HSE06 predicts that Ba₃Zn₂(BO₃)₃F (Pnma, #62) has a calculated energy gap of 5.4 eV.
r2SCAN gives ordered Cs₀.₇₅Na₀.₂₅Sn (Cmcm, #63) a formation energy from the elements of -0.4 eV per atom.
r2SCAN gives La2Ru2Si2C (C2/m) a 5d orbital population per La atom (occupied states) of 2.1, an occupied La 5d band centre relative to EF of -2.56 eV, a 4f orbital population per La atom (occupied states) of 0.2, an occupied La 4f band centre relative to EF of -2.07 eV, a 4d orbital population per Ru atom (occupied states) of 7.3 and an occupied Ru 4d band centre relative to EF of -3.11 eV.
r²SCAN+U gives V₂(PO₄)₃ (P1̄, #2) a first-order pressure coefficient of the electronic gap of 17.5 meV/GPa, a calculated band-gap deformation potential dE_g/d ln V of -1.07 eV, a calculated direct-gap volume deformation potential aV of -0.52 eV, a log-log slope of magnetic moment versus volume of 0.48 and a bulk modulus (K) of 61.0 GPa.
HSE06 gives Ba₂IrO₅ (100) (Pnma, #62) (top layer Ba (out of BaIr), then 2 O, O, Ir (out of BaIr) and BaO, from the bulk band edges) a surface IP of 5.6 eV.
r2SCAN predicts that Ta₂VSiC₄ (P3m1, #156) has an average volume per atom of 13 Å³ per atom.
HSE06 gives ordered Hg₀.₂Zn₀.₅Cd₀.₃S₀.₂Te₀.₈ (P1, #1) (remark: doubtful: it includes the strain energy of another functional's geometry) a ΔH_mix relative to HgZn₄STe₄ (I4̄) and HgCd₄STe₄ (I4̄) of 4.257 meV/atom.
r2SCAN predicts that CsHgPd2F8 (P-1) has an energy above the convex hull of 89 meV/atom, a cohesive energy of the solid of 3.09 eV per atom, a D_calc of 5.46 g/cm3 and a spin-orbit-corrected formation energy per atom of -1.726 eV per atom.
r²SCAN+rVV10 gives Ge₃O₅(OH)₂ (C2, #5) a rigidity modulus of 84 GPa and an elastic modulus of 201 GPa.
r2SCAN predicts that MoRh₂Pd (Pmmn, #59) has a principal EFG component Vzz at the Mo site of 2.41 ×10²¹ V/m², an asymmetry parameter of the electric field gradient at Mo of 0.30, a Mo NQCC (absolute value) of 1.28 MHz, a highest nuclear quadrupole resonance frequency of molybdenum of 0.378 MHz, a principal EFG component Vzz at the Rh site of -1.91 ×10²¹ V/m² and an asymmetry parameter of the electric field gradient at Rh of 0.74.
SG4 gives CuHgAlSe3 (Cm) a lowest zone-center optical phonon frequency (negative if imaginary) of 30.87 cm⁻¹.
r²SCAN+U predicts that La₂CoGeO₆ (P2₁/c, #14) (T = 600 K) has a percentage ratio of third-order to harmonic forces under classical thermal sampling of 20, a 100 × τ_4ph⁻¹/τ_total⁻¹ for heat-carrying modes of 10 and a percentage contribution of tunneling to thermal conductivity of 28.